DFT results

MS2 gives CaLi4P2 (space group Cmmm) a calculated band gap E$_g$ of 0.00 eV.
MACE-MPA-0 (machine-learned potential) predicts that the Nb-Ni-Sn compound NbNiSn (space group F$\bar{4}$3m, no. 216) (at a pressure of 1.5 GPa) has a mean atomic volume of 17.7 Å³ per atom.
DFT (r2SCAN) predicts that La5Ga4Al (space group P4/mmm) has an ε′(633 nm) of -2.9 and a dielectric loss factor ε″ at 633 nm wavelength of 22.
rVV10 predicts that Fe2P-type Pd$_2$Ge has a lattice parameter along the a axis of 6.827 Å and a lattice constant c of 3.536 Å. Experimentally, Pd2Ge (P-62m) has a = 6.712, c = 3.408 Å (Fe2P type).
LDA (VWN) gives calcium tin sulfide (CaSnS$_2$) (space group P4/nmm, no. 129) (initial space group: Pmn21) (remark: doubtful: it includes the strain energy of another functional's geometry) a structural energy difference relative to the P21/m form of 0.05 meV atom⁻¹.
hybrid DFT (HSE06) predicts that cesium iridium selenide (CsIrSe$_2$) (space group P$\bar{3}$m1, no. 164) has a ΔE$_f$ of -0.75 eV atom⁻¹.
r2SCAN+rVV10 gives C8H19AlCl2N2 (space group P21) a mean Bader effective charge Q$_B$ of N of -1.39 e, a mean Bader effective charge Q$_B$ of H of 0.03 e, a mean Bader effective charge Q$_B$ of Al of 2.47 e, a mean Bader effective charge Q$_B$ of C of 0.19 e and a mean Bader effective charge Q$_B$ of Cl of -0.84 e.
r2SCAN+U+rVV10 predicts that sodium chromium tin bromide (Na$_2$CrSnBr$_6$) (space group P1, no. 1) has an absolute local spin moment on Cr including SOC of 3.59 μB.
r2SCAN+U predicts that Fe3TiV2(PO4)6 (space group P1) has a m$_e$* (DOS) of 11 mₑ, a conduction-band effective DOS at 300 K of 9.6e+20 per cm³, an energy of the next same-spin conduction band above the lowest conduction band of 0.69 eV, an energy distance to the bottom of the conduction band of opposite spin of 0.79 eV, a hole effective mass m$_h$* of 39 mₑ and a hole density-of-states effective mass of 11 mₑ.
r2SCAN+rVV10 gives C$_{15}$H$_9$BF$_2$O$_3$ (space group P$\bar{1}$, no. 2) a ΔE$_f$ of -0.47 eV atom⁻¹.
DFT (r2SCAN) predicts that the (100) surface of Zr-Co-Rh compound Zr$_4$Co$_3$Rh (space group Pm, no. 6) (outermost layer Zr, subsurface Co) has a vacuum work function of 3.84 eV.
OFR2 predicts that indium hafnium titanium nitride (InHfTi$_2$N$_4$) (space group P2/m, no. 10) ([001]–[010] shear strain: +4.5%) has a calculated band gap E$_g$ of 0.00 eV.
DFT (r2SCAN) predicts that copper gold germanide (Cu$_6$AuGe) (space group P$\bar{6}$m2, no. 187) has a Bader volume averaged over Cu sites of 11.4 Å³, a Bader volume averaged over Au sites of 18.0 Å³ and a Bader volume averaged over Ge sites of 15.4 Å³.
DFT (PBEsol) predicts that Ca3PbF8 (space group Pm-3m) (+1.6% biaxial strain in the (001) plane) has a static dielectric constant κ of 12.1.
r2SCAN+SOC predicts that silver metagermanate (space group P2$_1$2$_1$2$_1$, no. 19) (remark: The undoped crystal's own electrons and holes change the coefficient by 10 μV/K or more up to 10¹⁹ per cm³ at 600 K and up to 10²⁰ at 900 K, and the second set's often at heavier doping and lower temperature too. Those values, of which some even have their sign reversed, hang on the gap, and on giving electrons and holes the same relaxation time. r2SCAN usually makes a gap too narrow. HSE06 gives these bands a gap of 1.29 eV) has a ratio of c-axis electrical conductivity to relaxation time at 600 K without doping of 0.16 ×10¹⁸ per Ω m s and a ratio of c-axis electrical conductivity to relaxation time at 900 K without doping of 1.2 ×10¹⁸ per Ω m s.
hybrid DFT (HSE06) predicts that nickel monosilicide (space group Pmmn, no. 59) has a density of states N(E) averaged over approximately E$_F$ ± 0.2 eV of 0.186 states/eV per atom and an average v$_F$ of 8.412 10⁵ m/s.